DFT results

## CuSc2Si in Amm2
r²SCAN+rVV10 results
atomic volume: 18.1 Å³ per atom